Calculated properties

Calculations on Al₆RuFe₅ (P2/m) with DFT (r2SCAN) yield an elastic modulus c46 of 23.3 GPa. With r2SCAN + SOC, we obtain for hole carriers in AgLa₅Se₈ (I4̄) a Seebeck coefficient S at T = 300 K and doping concentration 1e+18 cm⁻³ of 620 uV/K, a Seebeck coefficient S at T = 300 K and doping concentration 1e+19 cm⁻³ of 422 uV/K, a Seebeck coefficient S at T = 300 K and doping concentration 1e+20 cm⁻³ of 226 uV/K and a Seebeck coefficient S at T = 300 K and doping concentration 1e+21 cm⁻³ of 55 uV/K. With DFT (r2SCAN), we obtain for In₂Al₄As₃Bi₃ (P3m1) an enthalpy of formation of -0.19 eV per atom. With DFT (r2SCAN), we obtain for Pb₄GeS₂Se₃ (R3m) (in the Pb₄SnS₂Se₃ lattice) a computed Eg^dir of 0.799 eV. Calculations on Ti10FeSb5 (I422) with DFT (r2SCAN) yield an enthalpy of formation of -0.53 eV per atom. Calculations on GeAs₂Te₄ (R3̄m) with rVV10 yield a min. optical phonon freq. at Γ (imag. as negative) of -68.73 1/cm. Calculations on Al₂Si₈C₉O (Cm) with hybrid DFT (HSE06) yield a computed minimum direct band gap of 3.17 eV. With Boltzmann equation in PET-MAD, on a structure that the potential relaxed and DFT didn't, we obtain for MgGeN₂ (Pna2₁) (temperature: 300) a mean phonon thermal conductivity κph at 300 K from the Peierls-Boltzmann equation with a learned interatomic potential of 62.89 W m⁻¹ K⁻¹, a MLIP-BTE lattice thermal conductivity κL in the best-conducting direction at 300 K of 67.65 W m⁻¹ K⁻¹, a lowest principal lattice thermal conductivity (LTC) at 300 K from a phonon BTE calculation with a machine learning potential (MLP) of 59.90 W m⁻¹ K⁻¹, a lattice thermal conductivity anisotropy ratio κ_max/κ_min at 300 K (BTE, machine-learned potential) of 1.13, an isotopically pure mean κL at 300 K (MLIP, BTE) of 69.10 W m⁻¹ K⁻¹ and a MLIP-BTE average phonon linewidth normalized by frequency at 300 K of 0.42 %. Calculations on SnGaCu₆ (Pmm2) with DFT (r2SCAN) yield a reflectance dip wavelength of 560 nm and a reflectivity at the dip wavelength of 32 %. With r2SCAN+U, we obtain for Co2SiO4 (Fd-3m) a magnetization of 1.03 T. With PET-MAD-S 1.6 (machine-learned potential), we obtain for HfZr2Co3Zn3In3 (Imm2) a min. optical phonon freq. at Γ (imag. as negative) of 54.70 1/cm. Calculations on HfZn₃PN₅ (Pna2₁) with r2SCAN+rVV10 yield a net magnetization of 0.00 μ_B/atom. With DFT (r2SCAN), we obtain for Mg₂Sc₅ (I4/mmm) a magnetization of 0.12 T and a DOS spin polarization at EF of 15 %. With SCAN, we obtain for Ga₃IrLa (I4mm) (in the LaNiGa₃ lattice) a density of states N(E) averaged over approximately EF ± 0.2 eV of 0.512 states/eV per atom. With DFT (r2SCAN), we obtain for AuRh₄Ti₃ (P4/mmm) a mean interband ε″ (800–2500 nm) of 37. With r2SCAN+rVV10 with HSE06 band edges, we obtain for the hydrogen vacancy (VH) in ErPrH₂Cl₄ (P6̄m2) (1f position (2/3, 1/3, 0.5), host decomposition products as chemical reservoirs) (remark: further charges may be stable) a formation energy at the VBM for charge state +1 of -2.79 eV, a formation energy at the VBM for charge state 0 of 0.64 eV and a formation energy at the VBM for charge state -1 of 5.45 eV.